formula; space group; functional; result
C17H12FN3OS2; P-1; r²SCAN+rVV10; "average QTAIM atomic volume of C 9.6 Å3; average QTAIM atomic volume of H 6.1 Å3; average QTAIM atomic volume of O 17.3 Å3; average QTAIM atomic volume of N 13.3 Å3; average QTAIM atomic volume of S 24.1 Å3; average QTAIM atomic volume of F 15.9 Å3"
Ca2Pt3Al9; C2/c; r2SCAN meta-GGA; "average QTAIM atomic volume of Ca 13.0 Å3; average QTAIM atomic volume of Pt 38.5 Å3; average QTAIM atomic volume of Al 10.6 Å3"
Al2MoO4(SeO3)2; Pnma; r2SCAN meta-GGA; "average QTAIM atomic volume of Al 3.2 Å3; average QTAIM atomic volume of Mo 9.7 Å3; average QTAIM atomic volume of Se 14.8 Å3; average QTAIM atomic volume of O 14.1 Å3"
C12H13Cl3O; P21; r²SCAN+rVV10; "average QTAIM atomic volume of C 9.5 Å3; average QTAIM atomic volume of H 6.4 Å3; average QTAIM atomic volume of O 16.7 Å3; average QTAIM atomic volume of Cl 29.0 Å3"
Sr4Bi2S; I4/mmm; r²SCAN+rVV10; "average QTAIM atomic volume of Sr 22.6 Å3; average QTAIM atomic volume of Bi 70.5 Å3; average QTAIM atomic volume of S 30.6 Å3"
CaCuIn3; I4mm; r2SCAN meta-GGA; "average QTAIM atomic volume of Ca 15.9 Å3; average QTAIM atomic volume of Cu 20.1 Å3; average QTAIM atomic volume of In 27.4 Å3"
LuB2C; Pbam; r2SCAN meta-GGA; "average QTAIM atomic volume of Lu 12.5 Å3; average QTAIM atomic volume of B 7.2 Å3; average QTAIM atomic volume of C 13.4 Å3"
TlCu2ZrF8; C2/m; r²SCAN+U; "average QTAIM atomic volume of Tl 30.6 Å3; average QTAIM atomic volume of Cu 12.3 Å3; average QTAIM atomic volume of Zr 9.8 Å3; average QTAIM atomic volume of F 15.8 Å3"
Th3Co3Sb4; I-43d; r2SCAN meta-GGA; "average QTAIM atomic volume of Th 22.5 Å3; average QTAIM atomic volume of Co 15.5 Å3; average QTAIM atomic volume of Sb 27.4 Å3"
YPt3Sn; I4mm; r2SCAN meta-GGA; "average QTAIM atomic volume of Y 15.3 Å3; average QTAIM atomic volume of Pt 21.6 Å3; average QTAIM atomic volume of Sn 20.8 Å3"
Sc8FeGa2; C2/m; r2SCAN meta-GGA; "average QTAIM atomic volume of Sc 14.7 Å3; average QTAIM atomic volume of Fe 37.6 Å3; average QTAIM atomic volume of Ga 36.4 Å3"
CaAuAl; P4/nmm; r2SCAN meta-GGA; "average QTAIM atomic volume of Ca 15.2 Å3; average QTAIM atomic volume of Au 41.4 Å3; average QTAIM atomic volume of Al 9.8 Å3"